First-principles data

With r2SCAN with spin–orbit coupling, we obtain for rhombohedral RbMnBr₂Cl in #166 a magnetocrystalline anisotropy K of -0.068 MJ/m³ and a MAE of -0.061 meV per magnetic atom.

With r2SCAN, we obtain for La2RhIr3Sn4 in P-4m2 an unscreened plasma frequency of 3.67 eV, a √⟨v_F²⟩ of 4.57 ×10⁵ m/s, a ρ0 × λ of 17.8 ×10⁻¹⁶ Ω m², a minimum plasma frequency of 2.09 eV, a max. plasma freq. of 4.24 eV and a ρλ along the most favorable axis of 13.5 ×10⁻¹⁶ Ω m².

With r2SCAN, we obtain for orthorhombic Ni₅Ge₃ in #65 an unscreened plasma frequency of 4.97 eV, a √⟨v_F²⟩ of 4.99 ×10⁵ m/s, a ρ0 × λ of 10.3 ×10⁻¹⁶ Ω m², a minimum plasma frequency of 4.27 eV, a max. plasma freq. of 5.74 eV and a ρλ along the most favorable axis of 7.83 ×10⁻¹⁶ Ω m².

Calculations on Cmce Ga(111) on P63/mmc WS2(0001) with r2SCAN+rVV10 yield a shortest interfacial contact distance of 2.81 Å and a dipole potential step across the interface of -0.05 eV.

With r2SCAN+rVV10 with HSE06 band edges, we obtain for a substitutional antimony impurity at the tin site in tetragonal BeCdSn₂As₄ in #82 (site 2d at 0 0.5 0.75, in the growth that favours it most) an energy of formation for net charge +1 with the electron chemical potential at the VBM of 0.17 eV, an energy of formation for net charge 0 with the electron chemical potential at the VBM of 1.00 eV and an energy of formation for net charge -1 with the electron chemical potential at the VBM of 2.53 eV.

Calculations on MgCrO4 in C2/m with r2SCAN yield a shear modulus G of 42.9 GPa, a Young's modulus E of 112 GPa, a ν of 0.30, a calculated density of 3.15 g/cc, a bulk modulus under hydrostatic loading of 94.5 GPa and a universal anisotropy index A^U of 1.2.

With r2SCAN, we obtain for tetragonal Hf₂MoNi in #123 (on the lattice of Hf2MoPd) a mean density of states in a window of roughly ±0.2 eV centred on EF of 0.843 states/eV per atom and an average electron speed at the Fermi level of 3.779 10⁵ m/s.

Calculations on BaGeTeO6 in P312 with r2SCAN yield a calculated min. direct gap (incl. SOC) of 4.07 eV.

Calculations on rhombohedral YAm₆O₁₂ in #148 with r2SCAN yield an unscreened plasma frequency of 0.79 eV, a √⟨v_F²⟩ of 0.78 ×10⁵ m/s, a ρ0 × λ of 67.0 ×10⁻¹⁶ Ω m², a minimum plasma frequency of 0.78 eV, a max. plasma freq. of 0.79 eV and a ρλ along the most favorable axis of 61.8 ×10⁻¹⁶ Ω m².

Calculations on tetragonal YbRuIrGe₂ in #119 with r2SCAN yield an unscreened Drude ħω_p of 3.58 eV, a smallest principal Drude plasma energy ħω_p of 3.21 eV, an energy of the lowest-lying plasmon of 15.72 eV, an αs (opaque sample) of 50 %, a luminous transmittance T_lum for a 10 nm thin film of 30 % and a hyperbolic bandwidth of 0.00 eV.

With PBEsol, we obtain for orthorhombic InS in Pnnm a net magnetic moment μ of 0.00 μB/atom.

Calculations on a substitutional fluorine impurity at the oxygen site adjacent to a vacant scandium site in C-type Sc₂O₃ with HSE06 (remark: the host may rearrange around F_O–v_Sc(+2); shallow levels aren't counted) yield a max. stable charge state of 2 e.

Calculations on orthorhombic Ru₃AuAl₄ in #47 with r2SCAN+SOC yield a mean density of states in a window of roughly ±0.4 eV centred on EF of 0.247 states/eV per atom.

Calculations on tetragonal Sr₂MgAu₃In₄ in #115 with r2SCAN yield an absorptive part of the interband relative permittivity at 3 eV of 8.5 and an absorptive part of the interband relative permittivity at 5 eV of 4.8.

Calculations on a (130) slab of orthorhombic ZrIrZn in #63 with PET-MAD, on structures that it relaxed and DFT didn't (remark: on (130), next to Ir, Zn and Zr) yield a MLIP energy of adjacent coadsorbed H₂ fragments (MLIP-relaxed structures) of -0.97 eV.

With HSE06, we obtain for triclinic C₁₆H₁₄N₂S₃ in #2 a calculated Eg of 4.29 eV.